At the r²SCAN level, FePd8Au2 (C2/m) shows an E_hull of 6 meV/atom, an atomization energy per atom of 4.14 eV atom⁻¹, a total DOS at the Fermi energy of 0.72 per eV per atom, a γ_bare of 18.6 mJ/(mol K²), a theoretical density of 12.92 g/cm3 and an E_form (SOC) of -0.115 eV atom⁻¹.
At the PBEsol+DMFT level, MgYNi4 (#216) shows an electronic heat capacity coefficient of 14.310 mJ/(mol K²).
At the r²SCAN level, Fe2CoSn (#216) shows an E_hull of 194 meV/atom, an atomization energy per atom of 4.26 eV atom⁻¹, a total DOS at the Fermi energy of 0.91 per eV per atom, a γ_bare of 8.56 mJ/(mol K²), a theoretical density of 9.03 g/cm3 and an E_form (SOC) of 0.071 eV atom⁻¹.
According to PET-OMAD-S (machine-learned potential), ordered LiTa0.5Nb0.5O3 (#146) has a directionally averaged linear coefficient of thermal expansion (CTE) at 300 K of 11.12 ×10⁻⁶ K⁻¹, a Grüneisen parameter at 300 K of 1.304, a constant-pressure heat capacity (Cp) at 300 K of 96.85 J/(mol K) and an entropy at 298.15 K of 90.40 J/(mol K).